First-principles data

r2SCAN + SOC gives CaMnCoGe$_{2}$ (I$\bar{4}$m2) a spin magnetization μ₀M of 0.31 T.
r2SCAN+U gives NaNiRuF$_{6}$ (C2/m) a closest Ni–F contact distance of 1.97 Å, a closest Ru–F contact distance of 1.97 Å and a closest Na–F contact distance of 2.37 Å.
r2SCAN+U+rVV10 predicts that BaMnSn$_{2}$F$_{8}$ (P$\bar{1}$) has an elastic stiffness C45 of 1.6 GPa, an elastic stiffness C46 of 0.5 GPa and an elastic stiffness C56 of 1.1 GPa.
MACE-MPA-0 (machine-learned potential) gives CaInAlTe4 (P4/nbm) a C$_{44}$ of 13.45 GPa, a highest Gamma-point phonon wavenumber of the calculated cell of 286.4 cm⁻¹, a Hill-averaged Poisson ratio of 0.287, an isotropic aggregate V$_{P}$ of 2.833 km s⁻¹, a speed of sound (shear waves, polycrystal) of 1.548 km s⁻¹ and a Debye temperature derived from elastic moduli of 158.0 K.
r2SCAN+rVV10 with HSE06 band edges predicts that single-layer GaSe contacted by TiS$_{2}$ (remark: this method failed a lab check: a barrier's change between two contacts, against spectra) has a Schottky barrier Φ$_{n}$ of 2.387 eV and a Schottky barrier Φ$_{p}$ of 0.601 eV.
HSE06 + SOC predicts that hole carriers in InF$_{2}$ (C2/c) has a Seebeck coefficient at 300 K and a carrier concentration of 1e+18 cm⁻³ of 562 μV/K, a Seebeck coefficient at 300 K and a carrier concentration of 1e+19 cm⁻³ of 365 μV/K, a Seebeck coefficient at 300 K and a carrier concentration of 1e+20 cm⁻³ of 179 μV/K and a Seebeck coefficient at 300 K and a carrier concentration of 1e+21 cm⁻³ of 37 μV/K.
r²SCAN predicts that La2MgSn8 (P4/mmm) has a closest Mg–Sn contact distance of 3.01 Å, a closest La–Sn contact distance of 3.35 Å and a d$_{NN}$(Sn–Sn) of 3.35 Å.
PBEsol gives ScMnPt2 (P4/mmm) a compression modulus of 181 GPa.